Calculated properties

| Formula | Space group | Functional | Result |
|---|---|---|---|
| monoclinic Ca3UP4 | P2/c, monoclinic | DFT (r2SCAN) | unit cell volume 381.8 Å³; number of atoms in the cell 16; volume per atom 23.86 Å³ |
| triclinic C10H10N2O4 | P-1, triclinic | r2SCAN+rVV10 | unit cell volume 490.4 Å³; number of formula units Z 2 |
| monoclinic Nb2NAsO | P2/m, monoclinic | DFT (PBEsol) | unit cell volume 90.10 Å³; number of atoms in the cell 5 |
| triclinic InTiO | P-1, triclinic | DFT (r2SCAN) | unit cell volume 723.4 Å³; number of atoms in the cell 48 |